DFT results

When Cu₉ZrSc₂ (R3̄m, #166) is calculated with r2SCAN, the ħω_p (intraband, unscreened) is 3.83 eV, the lowest plasmon energy is 13.01 eV, the −ε1/ε2 at 633 nm is 0.52, the absorptance averaged over the solar spectrum in the opaque limit is 34 %, the daylight transmission at 10 nm thickness is 33 % and the width of the photon-energy range with hyperbolic dispersion is 0.00 eV.